DFT results

Within BEEF-vdW, the (100) surface of Zr8Au (I4/mmm) (19.1 Å film) is found to have a vacuum work function of 3.6 eV.

Within r2SCAN, the (001) surface of LaRu2Al2B (P4/mmm) (ending in Al over Ru2B) is found to have a vacuum work function of 4.0 eV.

Within r2SCAN, rhombohedral trinickel diselenide(11-20) surface (top layer a half layer of Ni, then 2 Ni) is found to have a vacuum work function of 4.6 eV.

CoTb6Te2(010) surface (Pmc2_1) (top layer Tb, then Te) was studied in r2SCAN+rVV10, where its vacuum work function equals 3.1 eV.

Within PBEsol, Ca8Sr4Ba(100) surface (C2/m) (film thickness 18.9 Å) is found to have a vacuum work function of 2.7 eV.

Within r2SCAN, the (101) surface of HfVGe (I4/mmm) (ending in half a plane of Hf over V) is found to have a vacuum work function of 3.7 eV.

AlAu2(010) surface (Cmc2_1) (film thickness 17.7 Å) was studied in BEEF-vdW, where its vacuum work function equals 4.9 eV.

CuTi2(101) surface (I4/mmm) (top layer Ti, then Ti) was studied in r2SCAN, where its vacuum work function equals 3.8 eV.

Within r2SCAN, GaMgLi(101) surface (Pnma) is found to have a vacuum work function of 3.0 eV.

Ir2Ca2Ge(110) surface (C2/c) (top layer Ca, then Ir) was studied in r2SCAN, where its vacuum work function equals 2.8 eV.

Within r2SCAN, Fe3MnB4(100) surface (Pm) (top layer FeB, then MnB) is found to have a vacuum work function of 4.6 eV.

SnCrO4(100) surface (I-4m2) (film thickness 5.7 Å) was studied in BEEF-vdW, where its vacuum work function equals 5.4 eV.

BiIn5(0001) surface (R32) (top layer a half layer of In, then Bi) was studied in r2SCAN, where its vacuum work function equals 4.1 eV.

IrNb4Ti4(100) surface (I4/mmm) (film thickness 9.6 Å) was studied in LDA, where its vacuum work function equals 3.0 eV.

Within PBEsol, a Se_In[0] center in a sheet of InSe2 (24-atom supercell) (remark: doubtful) is found to have a vacuum work function of 5.8 eV.

Ga3NbZr4(110) surface (I4/mcm) (top layer Nb2Ga2, then 2 Zr) was studied in r2SCAN, where its vacuum work function equals 4.7 eV.

The (11-20) surface of Cu6Al (R-3m) (6.5 Å film) was studied in HISS, where its vacuum work function equals 4.3 eV.

Within r2SCAN, hcp titanium(0001) surface (top layer Ti, then Ti) is found to have a vacuum work function of 4.5 eV. In experiments on it, the work function is 4.45 eV (hcp, (0001) face).

Ga3Er(111) surface (Pm-3m) was studied in r2SCAN, where its vacuum work function equals 4.1 eV.

Within r2SCAN+rVV10, Pd2Sr3Sb4(010) surface (C2/m) (top layer Pd2Sr3Sb4, then Pd2Sr3Sb4) is found to have a vacuum work function of 3.7 eV.

IrZrScMg(110) surface (F-43m) (film thickness 4.7 Å) was studied in r2SCAN, where its vacuum work function equals 3.8 eV.